First-principles data

We ran MACE-MPA-0 (machine-learned potential) on CaAuGa6 (P4/mmm) and found that its unit cell volume is 164.1 Å³ and its number of formula units Z is 1.
When 1:2 ordered perovskite Ta2CaBa3O9 is calculated with DFT (r2SCAN), the unit cell volume (Z = 1) is 220.6 Å³.